compound  symmetry  functional  result
Mg2Fe3O8  C2/m  r2SCAN+U  Drude plasma frequency 1.60 eV; rms band velocity at the Fermi level 2.42 ×10⁵ m/s; ρλ 49.4 ×10⁻¹⁶ Ω m²; plasma frequency along the direction where it is lowest 0.52 eV; largest principal plasma frequency 2.16 eV; resistivity × MFP along the best axis 29.7 ×10⁻¹⁶ Ω m²
RuPdGaAl  Pmmm, orthorhombic  r2SCAN meta-GGA  Drude plasma frequency 5.05 eV; rms band velocity at the Fermi level 6.91 ×10⁵ m/s; ρλ 16.4 ×10⁻¹⁶ Ω m²; plasma frequency along the direction where it is lowest 4.89 eV; largest principal plasma frequency 5.23 eV; resistivity × MFP along the best axis 15.5 ×10⁻¹⁶ Ω m²
Ni2PtAu  P4/nmm, tetragonal  r2SCAN meta-GGA  Drude plasma frequency 5.80 eV; rms band velocity at the Fermi level 4.57 ×10⁵ m/s; ρλ 8.96 ×10⁻¹⁶ Ω m²; plasma frequency along the direction where it is lowest 5.26 eV; largest principal plasma frequency 6.06 eV; resistivity × MFP along the best axis 7.76 ×10⁻¹⁶ Ω m²
BaSrAuGe2Si  Fmmm, orthorhombic  r2SCAN meta-GGA  Drude plasma frequency 1.23 eV; rms band velocity at the Fermi level 3.16 ×10⁵ m/s; ρλ 112 ×10⁻¹⁶ Ω m²; plasma frequency along the direction where it is lowest 1.08 eV; largest principal plasma frequency 1.48 eV; resistivity × MFP along the best axis 80.2 ×10⁻¹⁶ Ω m²
Ir7Al  Fm-3m, cubic  r2SCAN meta-GGA  Drude plasma frequency 7.49 eV; rms band velocity at the Fermi level 6.76 ×10⁵ m/s; ρλ 6.48 ×10⁻¹⁶ Ω m²
ZrFeP  Pnma, orthorhombic  r2SCAN meta-GGA  Drude plasma frequency 1.97 eV; rms band velocity at the Fermi level 2.33 ×10⁵ m/s; ρλ 32.0 ×10⁻¹⁶ Ω m²; plasma frequency along the direction where it is lowest 1.78 eV; largest principal plasma frequency 2.06 eV; resistivity × MFP along the best axis 29.5 ×10⁻¹⁶ Ω m²
SrYB12  P4/mmm, tetragonal  r2SCAN meta-GGA  Drude plasma frequency 3.88 eV; rms band velocity at the Fermi level 8.88 ×10⁵ m/s; ρλ 29.6 ×10⁻¹⁶ Ω m²; plasma frequency along the direction where it is lowest 3.26 eV; largest principal plasma frequency 4.16 eV; resistivity × MFP along the best axis 25.8 ×10⁻¹⁶ Ω m²
Sr3Pd4In7  C2/m, monoclinic  r2SCAN meta-GGA  Drude plasma frequency 3.67 eV; rms band velocity at the Fermi level 5.73 ×10⁵ m/s; ρλ 22.3 ×10⁻¹⁶ Ω m²; plasma frequency along the direction where it is lowest 2.93 eV; largest principal plasma frequency 4.65 eV; resistivity × MFP along the best axis 14.2 ×10⁻¹⁶ Ω m²
Zr4CuO2  Cmcm  r2SCAN meta-GGA  Drude plasma frequency 3.31 eV; rms band velocity at the Fermi level 3.85 ×10⁵ m/s; ρλ 18.2 ×10⁻¹⁶ Ω m²; plasma frequency along the direction where it is lowest 2.67 eV; largest principal plasma frequency 3.95 eV; resistivity × MFP along the best axis 13.3 ×10⁻¹⁶ Ω m²
Sr2Pt6GeSi  C2/m, monoclinic  r2SCAN meta-GGA  Drude plasma frequency 3.53 eV; rms band velocity at the Fermi level 6.14 ×10⁵ m/s; ρλ 25.5 ×10⁻¹⁶ Ω m²; plasma frequency along the direction where it is lowest 3.19 eV; largest principal plasma frequency 3.72 eV; resistivity × MFP along the best axis 22.1 ×10⁻¹⁶ Ω m²
Ni2Cu8Zn  C2/m, monoclinic  r2SCAN meta-GGA  Drude plasma frequency 6.64 eV; rms band velocity at the Fermi level 6.99 ×10⁵ m/s; ρλ 8.07 ×10⁻¹⁶ Ω m²; plasma frequency along the direction where it is lowest 6.34 eV; largest principal plasma frequency 6.88 eV; resistivity × MFP along the best axis 7.85 ×10⁻¹⁶ Ω m²
Mg5Pd2Zn  Pbam, orthorhombic  r2SCAN meta-GGA  Drude plasma frequency 5.88 eV; rms band velocity at the Fermi level 8.75 ×10⁵ m/s; ρλ 13.2 ×10⁻¹⁶ Ω m²; plasma frequency along the direction where it is lowest 5.73 eV; largest principal plasma frequency 6.03 eV; resistivity × MFP along the best axis 12.9 ×10⁻¹⁶ Ω m²